DFT results

Formula  Symmetry  Case  Functional  Remark  Result
Pd2LaSiP  I4mm  -  r2SCAN meta-GGA  -  nearest neighbours (Si–P) 2.31 Å; nearest neighbours (Pd–Si) 2.46 Å; nearest neighbours (La–P) 3.17 Å
Pb2Cs2S3  P2_1/c  -  r²SCAN+rVV10 shifted to the HSE06 gap  -  calculated onset above band gap 0.67 eV; onset of direct absorption at 10 per μm 2.70 eV; direct absorption at 589 nm 0.00 per μm; efficiency of an ideal solar cell 0.5 μm thick by direct absorption 10.6 %
Mo2Te3Se  P3m1  -  r²SCAN+rVV10  -  mass that the first step takes up as O2 7.3 %
Sc2S3  Fddd  neutral S vacancy, site 16e at 0.37 0.12 0.12, S-rich  r2SCAN meta-GGA  -  unrelaxed formation energy 4.59 eV; change of net moment 0.0 μB
BSiAsN4  R3  -  HSE06 hybrid DFT  -  volume 12.8 Å³/atom
C7H8CuIN2O  P-1  -  r²SCAN+rVV10  -  gap slope with pressure 11.6 meV/GPa; calculated gap slope with log volume -0.14 eV; calculated least direct gap slope with log volume 0.65 eV; hydrostatic bulk modulus 12.2 GPa
wurtzite-stannite CdCu2SiS4  -  Cd_Cu defect, at the defect's most favorable μ limit  r²SCAN with HSE06 band edges  further charges may be stable  formation energy with Fermi level in mid gap 0.75 eV
LiSr2Fe2N3  C2/c  at 600 K  r2SCAN meta-GGA  -  cubic forces at classical thermal displacements percent of harmonic 27; four phonon percent of heat carrying phonons scattering 9; tunnelling percent of conductivity 12
Au4MgCa3  P4/mmm  -  r2SCAN meta-GGA  -  absorption of a small sphere in water (400 to 700 nm) 34 μm²/μm³; absorption of a small sphere in water (700 to 1350 nm) 4.8 μm²/μm³
nickel metavanadate  C2/c  -  r²SCAN+U and HSE06  -  strongest infrared line 671 cm-1; strongest infrared line's intensity 4676 km/mol; total infrared intensity 10075 km/mol; highest polar longitudinal frequency 1044 cm-1
Ta2Nb3V2C7  R3m  Ge_C defect (site 6 of 7), with 14.3% germanium  r2SCAN meta-GGA  -  density of states within about 0.4 eV of the Fermi level 0.448 states/eV per atom
titanium niobium tellurium oxide glass (Ti/(Ti+Nb+Te) = 0.19, Nb/(Ti+Nb+Te) = 0.11)  -  -  r²SCAN with HSE06's shift  a learned potential made the glass  calculated Tauc gap 3.481 eV; refractive index at 633 nm 2.243